Calculated properties

1. TaWN2 (P-3m1): GGA-PBE unit cell volume (Z = 4) 168.5 Å³
2. rhombohedral antimony(III) selenide: PBE+D3(BJ) unit cell volume (hexagonal axes, Z = 3) 393.4 Å³
3. bismuth orthoniobate (I4_1/a, tetragonal): HSE unit cell volume (24 atoms) 320.5 Å³
4. Pd2PtAg (P4/mmm, tetragonal): LDA unit cell volume (Z = 1) 58.86 Å³
5. Ti3GaC2 (P63/mmc): GGA-PBEsol unit cell volume 146.6 Å³, number of atoms in the cell 12
6. Ni3MgC (Pm-3m, cubic): r²SCAN unit cell volume 54.10 Å³, number of atoms in the cell 5
7. LiCo6Bi4 (P-6m2): GGA-PBE unit cell volume 195.4 Å³, number of formula units Z 1
8. Al11K3O18 (C2, monoclinic): r2SCAN+rVV10 unit cell volume 737.3 Å³, number of formula units Z 2, volume per atom 11.52 Å³
9. SiC3 (Cc, monoclinic): GFN1-xTB (tight binding) unit cell volume 123.3 Å³, number of atoms in the cell 16
10. layered hexagonal aluminium nitride: GGA-PBE unit cell volume 39.73 Å³, number of formula units Z 2
11. Pd2ScSb (I4/mmm, tetragonal): r²SCAN unit cell volume (8 atoms) 141.6 Å³
12. IrSmBa (Pbcm, orthorhombic): r²SCAN unit cell volume 371.3 Å³, number of formula units Z 4
13. IrLiS2 (P-3m1, trigonal): GGA-PBEsol unit cell volume 62.13 Å³, number of formula units Z 1
14. Cu2BaO4 (Cmmm, orthorhombic): r2SCAN+U unit cell volume 219.1 Å³, number of atoms in the cell 14
15. Al6Cu3Ni (P3m1, trigonal): r²SCAN unit cell volume (Z = 1) 142.5 Å³
16. CoN2H4 (Ibam, orthorhombic): r2SCAN+rVV10 unit cell volume (Z = 4) 241.1 Å³
17. RhNi5Sc2B4 (Cmmm, orthorhombic): r²SCAN unit cell volume (24 atoms) 257.0 Å³
18. Np2O2Cl5 (Cmmm, orthorhombic): r2SCAN+rVV10 unit cell volume 463.7 Å³, number of formula units Z 2
19. Co3AlSc2 (R-3m, rhombohedral): AM05 unit cell volume (hexagonal axes) 247.0 Å³, number of formula units Z 3, volume per atom 13.72 Å³
20. Ni4Co3Fe9 (Pm-3m, cubic): r²SCAN unit cell volume 183.8 Å³, number of formula units Z 1
21. silver metaniobate (P4mm, tetragonal): vdW-DF-cx unit cell volume (Z = 1) 62.40 Å³
22. Fe2Co5Ni (P4/mmm): MS2 unit cell volume (Z = 1) 88.23 Å³, volume per atom 11.03 Å³
23. CdBa2SeO6 (Fm-3m, cubic): LDA unit cell volume (Z = 4) 522.0 Å³, volume per atom 13.05 Å³
24. YTiN2 (R-3m): PET-MAD-S 1.6 (machine-learned potential) unit cell volume (hexagonal axes) 142.1 Å³, number of atoms in the cell 12